| Compound | Symmetry | Case | Theory | Remark | Result |
|---|---|---|---|---|---|
| anti-NiAs-type niobium nitride | - | (0001)-plane biaxial strain: +1% | DFT-r2SCAN | - | resistivity times mean free path, ρλ (in the basal plane) 27.26 10⁻¹⁶ Ω m²; resistivity times mean free path, ρλ (along c) 19.11 10⁻¹⁶ Ω m²; energy relative to the unstrained cell 4.961 meV/atom; mean in-plane stress, positive in tension 7.285 GPa |
| hexagonal AuIn2Sn | P-6m2 | fixed AuAg2Sn cell | r²SCAN+SOC | doubtful | mean Fermi velocity 10.99 10⁵ m/s |